First-principles data

crystal; space group; method; K_0 [GPa]
InGa6As3Sb4; R3m; PET-OMat-S (machine-learned potential); 47